KLi3Bi2 in P63/mmc by a learned potential, on a structure that the potential relaxed and DFT didn't → volume by a learned potential, on a structure that it relaxed and DFT didn't 26.53 Å³ per atom, formation energy by a learned potential, on a structure that it relaxed and DFT didn't -0.491 eV per atom, energy above rivals by a learned potential, on a structure that it relaxed and DFT didn't 71 meV per atom